Q: What does r2SCAN+rVV10 give for rhombohedral Sn4As3 (R-3m, #166)?
A: The resistivity times mean free path along worst axis is 29.6 ×10⁻¹⁶ Ω m².

Task: estimate the r2SCAN result for orthorhombic Sc5PS4 (Immm, #71).
Answer: resistivity times mean free path along worst axis 12.9 ×10⁻¹⁶ Ω m²

Task: estimate the r2SCAN+rVV10 result for orthorhombic La3AuN (Pnma, #62).
Answer: resistivity times mean free path along worst axis 31.2 ×10⁻¹⁶ Ω m²

Q: What does r2SCAN give for hexagonal WPt5 (P-62m, #189)?
A: The resistivity times mean free path along worst axis is 14.4 ×10⁻¹⁶ Ω m².

Q: What does r2SCAN give for orthorhombic LuAl (Pbcm, #57)?
A: The resistivity times mean free path along worst axis is 30.5 ×10⁻¹⁶ Ω m².

Task: estimate the r2SCAN result for tetragonal Rh3ZnIn2 (P4/mmm, #123).
Answer: resistivity times mean free path along worst axis 24.1 ×10⁻¹⁶ Ω m²

Q: What does r2SCAN give for SrScPt2 (P4/mmm)?
A: The resistivity times mean free path along worst axis is 12.0 ×10⁻¹⁶ Ω m².

Q: What does r2SCAN give for tetragonal Rh3Ir2Zn (P4/mmm, #123)?
A: The resistivity times mean free path along worst axis is 8.83 ×10⁻¹⁶ Ω m².

Q: What does r2SCAN give for trigonal YScCu2Sn2 (P3m1, #156)?
A: The resistivity times mean free path along worst axis is 123 ×10⁻¹⁶ Ω m².

Q: What does r2SCAN give for tetragonal Ti5Te4 (I4/m, #87)?
A: The resistivity times mean free path along worst axis is 77.9 ×10⁻¹⁶ Ω m².

Task: estimate the r2SCAN result for orthorhombic CoNiRh (Imm2, #44).
Answer: resistivity times mean free path along worst axis 9.72 ×10⁻¹⁶ Ω m² and spin polarisation of current 35 %

Task: estimate the r2SCAN result for monoclinic Pd3Au7 (C2/m, #12).
Answer: resistivity times mean free path along worst axis 13.8 ×10⁻¹⁶ Ω m²